Simulation summary

According to r²SCAN, Ba$_3$WO$_3$(BO$_3$)$_2$ [R3m, no. 160] has a ΔH$_f$ of -2.87 eV/atom.
At the r²SCAN level, TiMoAs$_2$ [P2$_1$/m, no. 11] shows a net magnetization of 0.00 Bohr magnetons per atom.
At the GGA-PBE level, Lu$_2$PuB$_2$ [P$\bar{6}$m2, no. 187] shows a ΔH$_f$ of -0.34 eV/atom.
According to GGA-PBE, BaB$_2$OF$_6$ [C2/c, no. 15] has a ΔH$_f$ of -3.16 eV/atom.
At the r²SCAN level, AgCrTiSe$_4$ [Ima2, no. 46] shows a calculated density of 5.55 g cm⁻³, a ΔE vs. competing phases of 12 meV atom⁻¹ and a cohesive energy of 3.90 eV/atom.
According to r2SCAN+U, CsCo$_2$F$_7$ [I4/mcm, no. 140] has a calculated density of 4.25 g cm⁻³.
According to r²SCAN, AgCr$_2$Ga$_3$O$_8$ [Pmna, no. 53] has a max. atomic spin moment m$_s$ of 2.920 Bohr magnetons.
According to r²SCAN, Bi$_2$CoMnO$_6$ [C2/c, no. 15] has a net magnetization of 0.00 Bohr magnetons per atom.